First-principles data

Crystal & Symmetry & Functional & Result \\
\hline
Cs$_2$Ge$_4$O$_7$ & P$\bar{3}$m1 & r2SCAN & effective mass of electrons 0.77 m_e \\
CuPtO$_2$ & Pmmm & r2SCAN & DOS(E$_F$) (with SOC) 0.36 per eV per atom; cohesive energy including spin-orbit coupling 4.29 eV/atom \\